{"formula": "CaAuP", "sg": "P6₃/mmc", "xc": "r2SCAN", "unit-cell volume [Å³]": 125.1, "number of formula units Z": 2}
{"formula": "CaRhH₇", "sg": "Cm", "xc": "r2SCAN", "unit-cell volume [Å³]": 169.7, "number of atoms in the cell": 18}
{"formula": "MoRu₃", "sg": "P6₃/mmc", "xc": "r2SCAN", "cell volume [Å³]": 111.8, "number of atoms in the cell": 8}
{"formula": "tungsten ditelluride", "sg": "Pnnm", "xc": "r2SCAN+rVV10", "unit-cell volume [Å³]": 142.4, "number of atoms in the cell": 6}
{"formula": "CrI₂Br", "sg": "C2/m", "xc": "r2SCAN+U+rVV10", "cell volume [Å³]": 518.4, "number of formula units Z": 4, "volume per atom [Å³]": 32.40}
{"formula": "trifluorosulfonium tetrafluoroborate", "sg": "Pnma", "xc": "r2SCAN", "conventional cell volume (Z = 4) [Å³]": 479.9, "volume per atom [Å³]": 13.33}
{"formula": "fcc Ca", "sg": "Fm-3m", "xc": "r2SCAN", "unit cell volume (4 atoms) [Å³]": 172.6}
{"formula": "MgZn₄Te₅", "sg": "P3m1", "xc": "r2SCAN+rVV10", "volume of the unit cell [Å³]": 582.6, "number of formula units Z": 2, "volume per atom [Å³]": 29.13}